First-principles data

Task: estimate the r²SCAN+D4 result for C12H10Se2 (P21/c, monoclinic).
Answer: energy of formation 0.2 eV/atom

Task: estimate the r²SCAN result for Cd4SeF6 (R-3m).
Answer: energy of formation -2.1 eV/atom

Q: What does GGA-PBEsol give for InGe2 (I4/mmm)?
A: The energy of formation is 0.2 eV/atom.

Q: What does r²SCAN give for HfRuC (P-62m, hexagonal)?
A: The energy of formation is -0.3 eV/atom.

Task: estimate the r²SCAN+rVV10 result for Sb2AsSe2 (C2/m, monoclinic).
Answer: energy of formation -0.2 eV/atom

Q: What does HSE give for VMoCl6 (R-3, rhombohedral)?
A: The energy of formation is -1.3 eV/atom.

Q: What does r²SCAN give for Ba2Pd3Ge5 (Ibam, orthorhombic)?
A: The energy of formation is -0.6 eV/atom.

Task: estimate the r²SCAN result for K4TlF5 (Immm, orthorhombic).
Answer: energy of formation -2.7 eV/atom

Task: estimate the r²SCAN result for CoBa2I6 (C2/m, monoclinic) (remark: doubtful: it includes the strain energy of another functional's geometry).
Answer: energy of formation -1.6 eV/atom

Task: estimate the r²SCAN result for RhInSn (Ima2, orthorhombic).
Answer: energy of formation -0.4 eV/atom

Q: What does r²SCAN give for SiO2 (Fd-3m, cubic)?
A: The energy of formation is -3.0 eV/atom.
In experiments on it, the formation enthalpy is -216.1 kcal/mol (β-cristobalite, 298 K).

Q: What does PBE+U give for CdMoTeO6 (P-421m, tetragonal)?
A: The energy of formation is -1.7 eV/atom.

Q: What does GGA-PBEsol give for Pb5Ge6C (Pm, monoclinic)?
A: The energy of formation is 0.3 eV/atom.

Task: estimate the r²SCAN result for Y2FeIr4Si3 (P-4m2, tetragonal).
Answer: energy of formation -1.0 eV/atom

Task: estimate the r²SCAN result for Zr5Ga3 (P63/mcm, hexagonal).
Answer: energy of formation -0.6 eV/atom

Q: What does PBE0 give for K8Li8Pb7MnF48 (P312, trigonal)?
A: The energy of formation is -2.5 eV/atom.

Q: What does r²SCAN+rVV10 give for CsAu2AsS4 (I222, orthorhombic)?
A: The energy of formation is -0.4 eV/atom.

Q: What does SCAN give for AlGaP2Te4Se4 (P1)?
A: The energy of formation is -0.2 eV/atom.

Task: estimate the SevenNet-0 (machine-learned potential) result for SrIn2SnO6 (R-3, rhombohedral).
Answer: energy of formation -1.9 eV/atom

Task: estimate the HSE result for LiMgLa2Au4Zn4 (C2/m, monoclinic).
Answer: energy of formation -0.6 eV/atom

Q: What does HSE give for Li2Te (P4/nmm, tetragonal)?
A: The energy of formation is -1.1 eV/atom.
In experiments on Li2Te (Fm-3m), the formation enthalpy is -355.64 kJ/mol (298.15 K).

Q: What does r²SCAN give for Ca7Pt24SnO48 (Cmmm, orthorhombic)?
A: The energy of formation is -1.2 eV/atom.

Task: estimate the PET-MAD-S 1.6+D3(BJ) (machine-learned potential) result for Cd4HgSTe4 (R3m, rhombohedral).
Answer: energy of formation -0.5 eV/atom

Task: estimate the DFT-LDA result for BaCa3Te4 (P4/mmm).
Answer: energy of formation -1.7 eV/atom